BaSnS2 in P21/c, (001) surface, ending in S over Sn, from the bulk band edges
functional: HSE
VBM depth below vacuum: 4.61 eV

Bi2MgMnO6 (bismuth magnesium manganese oxide) in #14
functional: r2SCAN+U
electron m* (∥ b): 0.88 m_0
effective mass mn* for electrons 10° away from the a axis: 0.92 m_0
electron effective mass me* at 10° from the (001) normal: 1.3 m_0

kukharenkoite-(La) (Ba2La(CO3)3F)
functional: r²SCAN
remark: without LO-TO splitting
highest Γ-point phonon frequency: 1506 cm^-1

SrSnO (strontium tin oxide) in #156
functional: r²SCAN
mass density: 5.80 g/cc
energy above the lowest-energy combination of other phases: 259 meV atom⁻¹
energy of cohesion: 4.36 eV atom⁻¹
DOS(EF): 0.21 per eV per atom

HfMn2S6 (hafnium manganese sulfide) in #164
functional: HSE
net spin moment: 0.67 μB per atom

Pb6B10O21 in #2, V_B, 2i site at (0.28, 0.83, 0.24), under the growth conditions most favorable for the defect
functional: r2SCAN with HSE06 band edges
remark: further charges may be stable
defect formation energy at mid-gap: 1.81 eV

SrPd2Bi2 in P21/m
functional: r2SCAN+rVV10
N_4d(EF) of Sr in states/(eV·Sr atom): 0.33
N_4d(EF) of Pd in states/(eV·Pd atom): 0.26
N_6s(EF) of Bi in states/(eV·Bi atom): 0.044
N_6p(EF) of Bi in states/(eV·Bi atom): 0.47

intermetallic Sc4Pt2In5 in #10
functional: r²SCAN
interband ε2 at 0.5 eV: 74
interband ε2 at 0.75 eV: 47
interband ε2 at 1 eV: 37
interband ε2 at 1.25 eV: 31
interband ε2 at 1.5 eV: 26
interband ε2 at 2 eV: 17